Simulation summary

BaAu6Ge (R-3m) | r2SCAN meta-GGA | states at Fermi level with spin-orbit coupling 0.36 per eV per atom
Ba2Au3Bi5 (Ibam) | r²SCAN+rVV10 | states at Fermi level with spin-orbit coupling 0.43 per eV per atom
LaPd3Pt2 (P6/mmm) | r2SCAN meta-GGA | states at Fermi level with spin-orbit coupling 0.80 per eV per atom
SrMgAu4Sn2 (R-3m) | r2SCAN meta-GGA | states at Fermi level with spin-orbit coupling 0.33 per eV per atom
Hf3TiC2Sb2 (P3m1) | r2SCAN meta-GGA | states at Fermi level with spin-orbit coupling 0.50 per eV per atom
K3PaPu2S6 (C2/m) | r²SCAN+rVV10 | states at Fermi level with spin-orbit coupling 0.62 per eV per atom
Ca2Au9Ga3 (C222) | r2SCAN meta-GGA | states at Fermi level with spin-orbit coupling 0.29 per eV per atom
La4GeBi (P21/m) | r2SCAN meta-GGA | states at Fermi level with spin-orbit coupling 0.73 per eV per atom
Ca7Sb3N2 (Cmmm) | r2SCAN meta-GGA | states at Fermi level with spin-orbit coupling 0.33 per eV per atom
Ca3Au2Pb (P4/mmm) | r2SCAN meta-GGA | states at Fermi level with spin-orbit coupling 0.46 per eV per atom
Pd2CuAu3In3 (P-62m) | r2SCAN meta-GGA | states at Fermi level with spin-orbit coupling 0.27 per eV per atom
TmYb2(BO3)2 (C2/m) | r2SCAN meta-GGA (remark: 4f levels left out) | states at Fermi level with spin-orbit coupling 0.56 per eV per atom
Ca2Ir3In9 (Cmcm) | r2SCAN meta-GGA | states at Fermi level with spin-orbit coupling 0.39 per eV per atom
HfPd9Ag2 (P4/mmm) | r2SCAN meta-GGA | states at Fermi level with spin-orbit coupling 0.72 per eV per atom
PdPt2Sb2 (R-3m) | r2SCAN meta-GGA | states at Fermi level with spin-orbit coupling 0.36 per eV per atom
Ba8PdAu4 (R-3m) | r2SCAN meta-GGA | states at Fermi level with spin-orbit coupling 0.69 per eV per atom